formula  space group  system  functional  result
HgP2  P-3m1, trigonal  -  rVV10  energy of formation 0.02 eV per atom
TaBiCaO6  P-31c, trigonal  -  DFT-r2SCAN  quadrupole coupling size (Bi) 103 MHz; highest NQR line (Bi) 17.2 MHz; field gradient Vzz (Ta) 9.78 ×10²¹ V/m²; field gradient's asymmetry (Ta) 0.00; quadrupole coupling size (Ta) 750 MHz; highest NQR line (Ta) 161 MHz
AlB3N3As  R3m, rhombohedral  -  DFT-HSE06  energy of formation -0.46 eV per atom
Sr3N2  C2/m, monoclinic  -3% uniaxial deformation along [100]  PET-OMat-S (machine-learned potential)  energy relative to the unstrained cell 3.016 meV/atom; uniaxial stress, positive in tension -1.436 GPa